| Crystal | Space group | System | Method | Remark | Result |
|---|---|---|---|---|---|
| Be4NiMg | F-43m, No. 216 | - | r2SCAN meta-GGA | - | mean atomic volume 10 A^3/atom |
| Hf2Lu2O7 | C2/m, No. 12 | keeping the La2Hf2O7 lattice | r²SCAN+D3(BJ)-ATM | - | computed direct gap E_g,dir 4.502 eV |
| MoMn2FeSn8 | P422 | - | r2SCAN meta-GGA | - | maximum atomic magnetic moment μ_max 3.77 μ_B; saturation magnetic polarisation J_s 0.43 T; absolute DOS spin polarization at E_F 24 %; energy change from FM to the most stable non-FM ordering 6 meV per magnetic atom |
| C20H18F4N2NiO6 | P-1 | - | r²SCAN+rVV10 | - | electron effective mass m_e* at 18° to [011] 3.4 mₑ; electron effective mass m_e* at 22° to [101] 5.3 mₑ; electron effective mass m_e* at 13° to [11−1] 6.9 mₑ |
| LaO | Fddd, No. 70 | - | r²SCAN+rVV10 | - | main component V_zz of the EFG tensor at La 26.8 ×10²¹ V/m²; η_Q(La) 0.86; modulus of the lanthanum nuclear quadrupole coupling e²Qq/h 133 MHz; highest NQR transition frequency for La 26.3 MHz; main component V_zz of the EFG tensor at O -0.92 ×10²¹ V/m²; η_Q(O) 0.41 |
| InTlCaCl4 | Cm, No. 8 | - | DFT (PBEsol) | - | one-third of the trace of the high-frequency dielectric tensor 3.866; long-wavelength refractive index n_∞ averaged over polarisation directions 1.966 |
| IrNa2K2O4 | P21/c, No. 14 | - | r2SCAN meta-GGA | - | density of states effective mass for electrons 21 mₑ; CB effective density of states at 300 K 2.3e+21 per cm³; energy offset of the next same-spin conduction band 0.00 eV; density of states effective mass of holes 24 mₑ; N_v at 300 K 3e+21 per cm³; energy separation to the next valence band of the same spin 0.00 eV |
| Sn6Ge2Te5Se3 | Immm | - | DFT (PBEsol) | - | mean atomic volume 28 A^3/atom |
| Na2BaSr2Sn2 | R-3m | - | r2SCAN meta-GGA | - | mean atomic volume 37 A^3/atom |
| NiLi3O2 | P42/mnm, No. 136 | - | r2SCAN meta-GGA | - | mean atomic volume 11 A^3/atom |
| Ca6Si5N2 | Pmmn, No. 59 | - | r2SCAN meta-GGA | - | real part of the dielectric function at 633 nm 11; imaginary part of the dielectric constant at a wavelength of 633 nm 6.2 |
| double perovskite CaHe2ZrF6 | - | neutral He vacancy defect, 40-atom host supercell | B1WC | - | computed largest eigenvalue gap in the neighborhood of the Fermi level 8.886 eV; computed E_LUMO − E_HOMO 8.886 eV |
| Y2AsO | R-3m, No. 166 | - | r2SCAN meta-GGA | - | stiffness matrix element C11 169 GPa; stiffness matrix element C12 78.3 GPa; stiffness matrix element C13 69.8 GPa; stiffness matrix element C33 178 GPa; stiffness matrix element C44 80.0 GPa; stiffness matrix element C14 -4.4 GPa |
| Eu2BiFeO7 | Imma | - | r²SCAN+U | - | partial DOS of Eu 5d states at E_F per eV and Eu atom 0.012; partial DOS of Eu 4f states at E_F per eV and Eu atom 1.41; partial DOS of Bi 6s states at E_F per eV and Bi atom 0.002; partial DOS of Bi 6p states at E_F per eV and Bi atom 0.017; partial DOS of Fe 3d states at E_F per eV and Fe atom 0.095; partial DOS of O 2p states at E_F per eV and O atom 0.097 |
| Sn2GaCa2 | C2/m, No. 12 | - | r2SCAN meta-GGA | - | interband contribution to ε_2 at 0.5 eV 45; interband contribution to ε_2 at 0.75 eV 27; interband contribution to ε_2 at 1 eV 28; interband contribution to ε_2 at 1.25 eV 20; interband contribution to ε_2 at 1.5 eV 20; interband contribution to ε_2 at 2 eV 21 |
| ZrF4 | P21/c, No. 14 | Sb substitutional on Zr | r²SCAN with HSE06 band edges | - | transition level ε(+/−) measured from the VBM 4.38 eV; transition level ε(+/−) measured down from the CBM 3.46 eV |
| AlMgLa14 | P4/mmm, No. 123 | - | r2SCAN meta-GGA | - | bulk modulus K 27 GPa |
| Cu4MgSc3 | R-3m, No. 166 | - | r2SCAN meta-GGA | - | interband contribution to ε_2 at 3 eV 8.0; interband contribution to ε_2 at 5 eV 9.3 |
| Al2Ga2P3Sb | C2, No. 5 | - | DFT-LDA | - | lowest ω_opt(Γ) (< 0 if imaginary) 91.70 cm⁻¹ |
| PdNb3Ti4 | Pmmm, No. 47 | - | r2SCAN meta-GGA | - | main component V_zz of the EFG tensor at Pd 9.26 ×10²¹ V/m²; η_Q(Pd) 0.33; modulus of the palladium nuclear quadrupole coupling e²Qq/h 148 MHz; highest NQR transition frequency for Pd 43.4 MHz |
| ScYGe2 | Amm2, No. 38 | - | r2SCAN meta-GGA | - | shear modulus 60.2 GPa; E 148 GPa; Poisson's ratio σ 0.23; ρ_calc 5.52 g/cm^3; bulk modulus of elasticity 90.1 GPa; universal elastic anisotropy index 0.73 |
| ZnK2SiS4 | C2/c, No. 15 | temperature: 300 | r2SCAN meta-GGA | - | lattice thermal conductivity along the most conductive direction at 300 K (BTE, r2SCAN) 1.36 W m⁻¹ K⁻¹; κ_L (avg., isotopically pure, 300 K, r2SCAN-BTE) 0.76 W m⁻¹ K⁻¹; fractional four-phonon contribution to the inverse lifetime of heat-carrying phonons at 300 K from Boltzmann transport theory at the r2SCAN level 21.0 %; phonon MFP at 50% of cumulative κ_L at 300 K from the Boltzmann transport equation with r2SCAN 3.0 nm; κ_lat along the a axis at 300 K from the phonon Boltzmann equation in r2SCAN 0.37 W m⁻¹ K⁻¹; phonon thermal conductivity along b at 300 K from r²SCAN Boltzmann transport calculations 1.36 W m⁻¹ K⁻¹ |
| Cu2ZnSnSe4 | I-42m | Zn vacancy | r²SCAN with HSE06 band edges | further charges may be stable | transition level ε(−/2−) measured from the VBM 0.20 eV; transition level ε(−/2−) measured down from the CBM 0.40 eV |
| ScSi(001) (Cmcm) deposited on LaNi2(110) (Fd-3m) | - | - | r²SCAN+rVV10 | - | work of separation 2.71 J/m2; shortest film–substrate distance 2.24 angstrom; CPD 0.787 eV |